First-principles data

r2SCAN+rVV10 predicts that Rb2ScGaF6 in Fm-3m has a V/N of 17.6 Å^3/atom. DFT (r2SCAN) gives an As_P center (8-fold site) in alpha-P2W (1 out of 24) an a-axis lattice constant of 8.513 Å, a lattice parameter b of 3.197 Å, a lattice constant c of 7.485 Å, an average nearest-neighbor distance at the 8-coordinate dopant site of 2.678 Å and a per-atom volume change ΔV/V_0 of 0.644 %.